Within r²SCAN+U+rVV10 shifted to the HSE06 gap, trigonal RuVCl6 in No. 157 is found to have a photon energy hν at the 10 per micron onset of direct absorption of 2.31 eV and a limiting efficiency of a 0.5-micrometre-thick solar cell based on the direct absorption spectrum of 25.1 %.